Calculated properties

When LaScC2 (P21/m) is calculated with r2SCAN+rVV10, the unit-cell volume is 291.4 Å³ and the number of atoms in the cell is 16.
We ran LDA on GaAlNP (P3m1, no. 156) and found that its unit-cell volume (Z = 2) is 117.1 Å³ and its volume per atom is 14.64 Å³.
We ran PBEsol on heazlewoodite (trinickel disulphide) and found that its volume of the conventional unit cell (hexagonal axes, 15 atoms) is 193.1 Å³.
We ran PBEsol on WNbGe2Si2 (Cm) and found that its cell volume is 175.8 Å³ and its number of atoms in the cell is 12.